* CsTlO₂ (Pbca): HSE06 calculated Eg^dir 2.00 eV